Simulation summary

| Formula | Symmetry | System | Theory | Result |
|---|---|---|---|---|
| Mg<sub>4</sub>B<sub>6</sub>O<sub>12</sub>Se | I-43m | at 600 K | DFT-r2SCAN | 100 × F<sub>cubic</sub>/F<sub>harmonic</sub> at classical thermal displacements 16; four-phonon share of heat-carrying phonon scattering in per cent 7; coherence contribution to lattice thermal conductivity in percent 14 |
| MgTe | R-3m | at 300 K | r²SCAN+rVV10 | 100 × F<sub>cubic</sub>/F<sub>harmonic</sub> at classical thermal displacements 21; four-phonon share of heat-carrying phonon scattering in per cent 14; coherence contribution to lattice thermal conductivity in percent 1 |
| Cu<sub>2</sub>NiSiS<sub>4</sub> | Fmm2 | at 600 K | DFT-r2SCAN | 100 × F<sub>cubic</sub>/F<sub>harmonic</sub> at classical thermal displacements 29; four-phonon share of heat-carrying phonon scattering in per cent 20; coherence contribution to lattice thermal conductivity in percent 6 |
| BaSr<sub>4</sub>Te<sub>5</sub> | I4/mmm | at 600 K | r²SCAN+rVV10 | 100 × F<sub>cubic</sub>/F<sub>harmonic</sub> at classical thermal displacements 28; four-phonon share of heat-carrying phonon scattering in per cent 23; coherence contribution to lattice thermal conductivity in percent 7 |
| Ba<sub>3</sub>(BO<sub>3</sub>)As | P6<sub>3</sub>/mmc | at 300 K | DFT-r2SCAN | 100 × F<sub>cubic</sub>/F<sub>harmonic</sub> at classical thermal displacements 15; four-phonon share of heat-carrying phonon scattering in per cent 11; coherence contribution to lattice thermal conductivity in percent 8 |
| GeO (germanous oxide) | Pca2<sub>1</sub> | at 600 K | r²SCAN+rVV10 | 100 × F<sub>cubic</sub>/F<sub>harmonic</sub> at classical thermal displacements 24; four-phonon share of heat-carrying phonon scattering in per cent 13; coherence contribution to lattice thermal conductivity in percent 3 |
| Ca<sub>2</sub>CrNbO<sub>6</sub> | P2<sub>1</sub>/c | at 600 K | r²SCAN+U | 100 × F<sub>cubic</sub>/F<sub>harmonic</sub> at classical thermal displacements 20; four-phonon share of heat-carrying phonon scattering in per cent 13; coherence contribution to lattice thermal conductivity in percent 22 |
| SrPO3F | P21/c | at 600 K | DFT-r2SCAN | 100 × F<sub>cubic</sub>/F<sub>harmonic</sub> at classical thermal displacements 20 |
| VSbSe<sub>3</sub> | Pnma | at 600 K | r²SCAN+rVV10 | 100 × F<sub>cubic</sub>/F<sub>harmonic</sub> at classical thermal displacements 24; four-phonon share of heat-carrying phonon scattering in per cent 16; coherence contribution to lattice thermal conductivity in percent 9 |
| LaSF (lanthanum sulfofluoride) | P4/nmm | at 300 K | DFT-r2SCAN | 100 × F<sub>cubic</sub>/F<sub>harmonic</sub> at classical thermal displacements 15; four-phonon share of heat-carrying phonon scattering in per cent 5; coherence contribution to lattice thermal conductivity in percent 3 |
| Li<sub>2</sub>ZnW<sub>2</sub>O<sub>8</sub> | P-1 | at 300 K | DFT-r2SCAN | 100 × F<sub>cubic</sub>/F<sub>harmonic</sub> at classical thermal displacements 15; four-phonon share of heat-carrying phonon scattering in per cent 12; coherence contribution to lattice thermal conductivity in percent 13 |
| BaW<sub>2</sub>TeO<sub>9</sub> | P2<sub>1</sub> | at 600 K | DFT-r2SCAN | 100 × F<sub>cubic</sub>/F<sub>harmonic</sub> at classical thermal displacements 20; four-phonon share of heat-carrying phonon scattering in per cent 21; coherence contribution to lattice thermal conductivity in percent 56 |
| VB<sub>2</sub>O<sub>4</sub> | C2/c | at 300 K | r²SCAN+U | 100 × F<sub>cubic</sub>/F<sub>harmonic</sub> at classical thermal displacements 11; four-phonon share of heat-carrying phonon scattering in per cent 2; coherence contribution to lattice thermal conductivity in percent 1 |
| LaEuI<sub>4</sub> | C2/c | at 600 K | r²SCAN+rVV10 | 100 × F<sub>cubic</sub>/F<sub>harmonic</sub> at classical thermal displacements 30; four-phonon share of heat-carrying phonon scattering in per cent 12; coherence contribution to lattice thermal conductivity in percent 33 |
| NiSeO<sub>4</sub> (nickel(II) selenate) | Cmcm | at 300 K | r²SCAN+U | 100 × F<sub>cubic</sub>/F<sub>harmonic</sub> at classical thermal displacements 14; four-phonon share of heat-carrying phonon scattering in per cent 4; coherence contribution to lattice thermal conductivity in percent 2 |
| RbGdW<sub>2</sub>O<sub>8</sub> | C2/c | at 600 K | DFT-r2SCAN | 100 × F<sub>cubic</sub>/F<sub>harmonic</sub> at classical thermal displacements 21; four-phonon share of heat-carrying phonon scattering in per cent 14; coherence contribution to lattice thermal conductivity in percent 27 |
| NiTe6O13 | R-3 | at 300 K | r²SCAN+U | 100 × F<sub>cubic</sub>/F<sub>harmonic</sub> at classical thermal displacements 15; four-phonon share of heat-carrying phonon scattering in per cent 9; coherence contribution to lattice thermal conductivity in percent 28 |
| Sr<sub>2</sub>LaSbO<sub>6</sub> | P2<sub>1</sub>/c | at 600 K | DFT-r2SCAN | 100 × F<sub>cubic</sub>/F<sub>harmonic</sub> at classical thermal displacements 21; four-phonon share of heat-carrying phonon scattering in per cent 20; coherence contribution to lattice thermal conductivity in percent 40 |
| MgCdGe2As4 | I-4 | at 300 K | r²SCAN+rVV10 | 100 × F<sub>cubic</sub>/F<sub>harmonic</sub> at classical thermal displacements 18; four-phonon share of heat-carrying phonon scattering in per cent 12; coherence contribution to lattice thermal conductivity in percent 1 |
| Mg<sub>2</sub>Ga<sub>2</sub>Se<sub>2</sub>S<sub>3</sub> | P-3m1 | at 300 K | r²SCAN+rVV10 | 100 × F<sub>cubic</sub>/F<sub>harmonic</sub> at classical thermal displacements 19; four-phonon share of heat-carrying phonon scattering in per cent 7; coherence contribution to lattice thermal conductivity in percent 2 |
| ScGaAl<sub>2</sub>O<sub>6</sub> | C2/c | at 600 K | DFT-r2SCAN | 100 × F<sub>cubic</sub>/F<sub>harmonic</sub> at classical thermal displacements 19; four-phonon share of heat-carrying phonon scattering in per cent 13; coherence contribution to lattice thermal conductivity in percent 19 |
| AgAlGeTe4 | I-4 | at 600 K | r²SCAN+rVV10 | 100 × F<sub>cubic</sub>/F<sub>harmonic</sub> at classical thermal displacements 28; four-phonon share of heat-carrying phonon scattering in per cent 21; coherence contribution to lattice thermal conductivity in percent 7 |
| Rb<sub>2</sub>CoF<sub>6</sub> | Fm-3m | at 300 K | r²SCAN+U | 100 × F<sub>cubic</sub>/F<sub>harmonic</sub> at classical thermal displacements 19; four-phonon share of heat-carrying phonon scattering in per cent 30; coherence contribution to lattice thermal conductivity in percent 10 |
| TaNiGa | F-43m | at 300 K | DFT-r2SCAN | 100 × F<sub>cubic</sub>/F<sub>harmonic</sub> at classical thermal displacements 12; four-phonon share of heat-carrying phonon scattering in per cent 3; coherence contribution to lattice thermal conductivity in percent 0.00 |